DFT results

ScCo4Ga8 (space group I4/mmm) by r²SCAN => electrons per atom (filled shells, Sc 3d) 1.9, band centre from the Fermi level (filled shells, Sc 3d) -2.28 eV, electrons per atom (filled shells, Co 3d) 8.0, band centre from the Fermi level (filled shells, Co 3d) -1.80 eV, electrons per atom (filled shells, Ga 4s) 1.0, band centre from the Fermi level (filled shells, Ga 4s) -7.20 eV
La6AsTe3S2 (space group C2/m) by r2SCAN+rVV10 => electrons per atom (filled shells, La 5d) 2.1, electrons per atom (filled shells, La 4f) 0.2, band centre from the Fermi level (filled shells, La 4f) -2.27 eV, electrons per atom (filled shells, As 4s) 1.4, band centre from the Fermi level (filled shells, As 4s) -10.66 eV, electrons per atom (filled shells, As 4p) 3.7
ZrSbH (space group P-6m2) by r²SCAN => electrons per atom (filled shells, Zr 4d) 3.1, band centre from the Fermi level (filled shells, Zr 4d) -3.06 eV, electrons per atom (filled shells, Sb 5s) 1.5, band centre from the Fermi level (filled shells, Sb 5s) -9.77 eV, electrons per atom (filled shells, Sb 5p) 3.6, band centre from the Fermi level (filled shells, Sb 5p) -2.87 eV
K3Sc2InTe6 (space group C2/m) by r2SCAN+rVV10 => electrons per atom (filled shells, In 5p) 1.7, electrons per atom (filled shells, Te 5s) 1.8, band centre from the valence band top (filled shells, Te 5s) -10.33 eV, electrons per atom (filled shells, Te 5p) 4.8, band centre from the valence band top (filled shells, Te 5p) -1.83 eV
Co(BF4)2 (space group C2/c) by r2SCAN+U+rVV10 => electrons per atom (filled shells, Co 3d) 7.1, band centre from the valence band top (filled shells, Co 3d) -2.00 eV, electrons per atom (filled shells, B 2p) 0.8, band centre from the valence band top (filled shells, B 2p) -5.89 eV, electrons per atom (filled shells, F 2p) 5.5, band centre from the valence band top (filled shells, F 2p) -3.69 eV
YbCo2Al8 (space group Pbam) by r²SCAN => electrons per atom (filled shells, Al 3p) 2.2, band centre from the Fermi level (filled shells, Al 3p) -3.96 eV
CuCr3(PO4)4 (space group Pm) by r2SCAN+U => electrons per atom (filled shells, O 2p) 5.0, band centre from the valence band top (filled shells, O 2p) -3.71 eV
Cu2GaAl2 (space group Pmmn) by r²SCAN => electrons per atom (filled shells, Al 3p) 2.3, band centre from the Fermi level (filled shells, Al 3p) -4.24 eV
Ag5ClF4 (space group I4/m) by r²SCAN => electrons per atom (filled shells, Ag 4d) 9.9, band centre from the valence band top (filled shells, Ag 4d) -1.67 eV, electrons per atom (filled shells, Cl 3p) 5.5, band centre from the valence band top (filled shells, Cl 3p) -4.08 eV, electrons per atom (filled shells, F 2p) 5.7, band centre from the valence band top (filled shells, F 2p) -4.01 eV
MgGaBO4 (space group Cmcm) by r²SCAN => electrons per atom (filled shells, O 2p) 5.1, band centre from the valence band top (filled shells, O 2p) -3.17 eV
Ba2In6Sn (space group P-3m1) by r²SCAN => electrons per atom (filled shells, Ba 5p) 5.9, band centre from the Fermi level (filled shells, Ba 5p) -14.06 eV, electrons per atom (filled shells, In 5s) 1.3, band centre from the Fermi level (filled shells, In 5s) -5.16 eV, electrons per atom (filled shells, In 5p) 2.2, band centre from the Fermi level (filled shells, In 5p) -2.74 eV
Sr4Mn3O10 (space group I4/mmm) by r2SCAN+U => electrons per atom (filled shells, Mn 3d) 4.8, band centre from the valence band top (filled shells, Mn 3d) -4.30 eV, electrons per atom (filled shells, O 2p) 5.1, band centre from the valence band top (filled shells, O 2p) -2.38 eV
Cs2PbBr6 (space group Fm-3m) by r2SCAN+rVV10 => electrons per atom (filled shells, Cs 5p) 6.0, band centre from the valence band top (filled shells, Cs 5p) -6.41 eV, electrons per atom (filled shells, Pb 6s) 1.4, band centre from the valence band top (filled shells, Pb 6s) -7.66 eV, electrons per atom (filled shells, Pb 6p) 1.8, electrons per atom (filled shells, Br 4p) 5.4
NiPd4ZnGa2 (space group P4/mmm) by r²SCAN => electrons per atom (filled shells, Ga 4s) 1.2, band centre from the Fermi level (filled shells, Ga 4s) -7.43 eV, electrons per atom (filled shells, Ga 4p) 2.4, band centre from the Fermi level (filled shells, Ga 4p) -4.01 eV
Ca2Ru2C3 (space group P2_1/c) by r²SCAN => electrons per atom (filled shells, Ru 4d) 7.0, band centre from the Fermi level (filled shells, Ru 4d) -4.11 eV, electrons per atom (filled shells, C 2p) 3.4, band centre from the Fermi level (filled shells, C 2p) -4.32 eV
NaBeScTe3 (space group Cmcm) by r2SCAN+rVV10 => electrons per atom (filled shells, Sc 3d) 1.7, band centre from the valence band top (filled shells, Sc 3d) -2.38 eV, electrons per atom (filled shells, Te 5s) 1.7, band centre from the valence band top (filled shells, Te 5s) -10.90 eV, electrons per atom (filled shells, Te 5p) 4.6, band centre from the valence band top (filled shells, Te 5p) -2.42 eV
MgAg3Sn2 (space group Cmcm) by r²SCAN => electrons per atom (filled shells, Ag 4d) 9.8, band centre from the Fermi level (filled shells, Ag 4d) -5.27 eV, electrons per atom (filled shells, Sn 5s) 1.7, band centre from the Fermi level (filled shells, Sn 5s) -7.18 eV, electrons per atom (filled shells, Sn 5p) 3.0, band centre from the Fermi level (filled shells, Sn 5p) -3.13 eV
RaCuAmS3 (space group Cmcm) by r²SCAN => electrons per atom (filled shells, Cu 3d) 9.7, band centre from the Fermi level (filled shells, Cu 3d) -2.22 eV, electrons per atom (filled shells, Am 6d) 2.1, electrons per atom (filled shells, Am 5f) 6.4, band centre from the Fermi level (filled shells, Am 5f) -0.81 eV, electrons per atom (filled shells, S 3p) 4.9
BaRhAs (space group P213) by r2SCAN+rVV10 => electrons per atom (filled shells, Ba 5p) 6.0, band centre from the Fermi level (filled shells, Ba 5p) -13.54 eV, electrons per atom (filled shells, Rh 4d) 8.6, band centre from the Fermi level (filled shells, Rh 4d) -2.25 eV, electrons per atom (filled shells, As 4s) 1.7, band centre from the Fermi level (filled shells, As 4s) -11.09 eV
PdGa6Al (space group C2/m) by r²SCAN => electrons per atom (filled shells, Pd 4d) 9.2, band centre from the Fermi level (filled shells, Pd 4d) -4.24 eV, electrons per atom (filled shells, Ga 4s) 1.1, band centre from the Fermi level (filled shells, Ga 4s) -6.29 eV, electrons per atom (filled shells, Ga 4p) 2.0, band centre from the Fermi level (filled shells, Ga 4p) -3.88 eV
Bi3(Se2O5)(SeO3)3F (space group P21) by r²SCAN => electrons per atom (filled shells, O 2p) 4.9, band centre from the valence band top (filled shells, O 2p) -2.67 eV, electrons per atom (filled shells, F 2p) 5.6, band centre from the valence band top (filled shells, F 2p) -3.41 eV
Ba2EuCl7 (space group P21/c) by r2SCAN+rVV10 => electrons per atom (filled shells, Ba 5p) 6.0, band centre from the valence band top (filled shells, Ba 5p) -10.63 eV, electrons per atom (filled shells, Eu 5d) 1.7, electrons per atom (filled shells, Eu 4f) 6.3, band centre from the valence band top (filled shells, Eu 4f) -1.14 eV, electrons per atom (filled shells, Cl 3p) 5.6
Ca3NpHf2N6 (space group C2/m) by r²SCAN => electrons per atom (filled shells, Np 6d) 1.8, band centre from the Fermi level (filled shells, Np 6d) -3.91 eV, electrons per atom (filled shells, Np 5f) 3.8, band centre from the Fermi level (filled shells, Np 5f) -1.31 eV, electrons per atom (filled shells, Hf 5d) 2.0, band centre from the Fermi level (filled shells, Hf 5d) -3.98 eV
ZnTiSiO5 (space group Cc) by r²SCAN => electrons per atom (filled shells, Zn 3d) 9.9, band centre from the valence band top (filled shells, Zn 3d) -4.29 eV, electrons per atom (filled shells, Ti 3d) 1.9, band centre from the valence band top (filled shells, Ti 3d) -3.26 eV, electrons per atom (filled shells, Si 3p) 0.9, band centre from the valence band top (filled shells, Si 3p) -4.13 eV